First-principles data

## GaN (Pbam)
r2SCAN meta-GGA results
calculated band gap Eg: 2.31 eV
experiment: GaN (2H, P63mc): band gap 3.4 eV